First-principles data

Ti6CrRh5 [Cmmm, orthorhombic] | r2SCAN | intraband plasma frequency: 3.94 eV | rms electron group velocity at E_F: 3.10 ×10⁵ m/s | λ × ρ_0: 10.7 ×10⁻¹⁶ Ω m² | ħω_p,min: 3.31 eV | maximum Drude plasma frequency: 4.88 eV | ρ_0λ along the best axis: 7.30 ×10⁻¹⁶ Ω m²
Ba2Pd6BiSb [C2/m, monoclinic] | r2SCAN+rVV10 | intraband plasma frequency: 2.77 eV | rms electron group velocity at E_F: 4.11 ×10⁵ m/s | λ × ρ_0: 29.2 ×10⁻¹⁶ Ω m² | ħω_p,min: 2.59 eV | maximum Drude plasma frequency: 2.97 eV | ρ_0λ along the best axis: 27.6 ×10⁻¹⁶ Ω m²
Sr2CaAg2 [P4/mbm, tetragonal] | r2SCAN | intraband plasma frequency: 3.12 eV | rms electron group velocity at E_F: 3.90 ×10⁵ m/s | λ × ρ_0: 21.8 ×10⁻¹⁶ Ω m² | ħω_p,min: 3.05 eV | maximum Drude plasma frequency: 3.15 eV | ρ_0λ along the best axis: 20.6 ×10⁻¹⁶ Ω m²
Y5IrZn4 [P4/mmm] | r2SCAN | intraband plasma frequency: 4.04 eV | rms electron group velocity at E_F: 4.35 ×10⁵ m/s | λ × ρ_0: 14.0 ×10⁻¹⁶ Ω m² | ħω_p,min: 3.16 eV | maximum Drude plasma frequency: 4.42 eV | ρ_0λ along the best axis: 12.3 ×10⁻¹⁶ Ω m²
Pd4Pt [I4/m] | r2SCAN | intraband plasma frequency: 5.98 eV | rms electron group velocity at E_F: 3.99 ×10⁵ m/s | λ × ρ_0: 7.16 ×10⁻¹⁶ Ω m² | ħω_p,min: 5.93 eV | maximum Drude plasma frequency: 6.08 eV | ρ_0λ along the best axis: 7.11 ×10⁻¹⁶ Ω m²
GdCu5 [F-43m, cubic] | r2SCAN | intraband plasma frequency: 2.89 eV | rms electron group velocity at E_F: 2.99 ×10⁵ m/s | λ × ρ_0: 20.9 ×10⁻¹⁶ Ω m²
Ti5Si2Te [I4/mcm, tetragonal] | r2SCAN | intraband plasma frequency: 2.54 eV | rms electron group velocity at E_F: 2.36 ×10⁵ m/s | λ × ρ_0: 19.6 ×10⁻¹⁶ Ω m² | ħω_p,min: 2.41 eV | maximum Drude plasma frequency: 2.79 eV | ρ_0λ along the best axis: 16.1 ×10⁻¹⁶ Ω m²
NbCoRhZn [F-43m, cubic] | r2SCAN | intraband plasma frequency: 2.44 eV | rms electron group velocity at E_F: 2.78 ×10⁵ m/s | λ × ρ_0: 24.8 ×10⁻¹⁶ Ω m²